compound	space group	theory	result
C4Cl3CoO4Si	R3	HSE06+D3	unit cell volume (hexagonal axes, 39 atoms) 778.0 Å³
MoCoAl5	P4/mmm	optB88-vdW	conventional cell volume 107.1 Å³; number of formula units Z 1; volume per atom 15.30 Å³
MgInGaTe2Se2	C2	r2SCAN+rVV10	conventional cell volume 418.9 Å³; number of formula units Z 2; volume per atom 29.92 Å³
lithium yttrium iodide	C2	r2SCAN+rVV10	conventional cell volume 657.2 Å³; number of atoms in the cell 20; volume per atom 32.86 Å³
RbIBr	C2/m	MACE-MPA-0 (machine-learned potential)	cell volume V 592.5 Å³; number of atoms in the cell 12
fcc copper	-	MACE-MPA-0 (machine-learned potential)	volume of the conventional unit cell (4 atoms) 48.22 Å³
Ti2N2O	C2/m	BEEF-vdW	cell volume V 222.9 Å³; number of atoms in the cell 20
In3P2Sb	I-4m2	GGA-PBE	cell volume (12 atoms) 353.9 Å³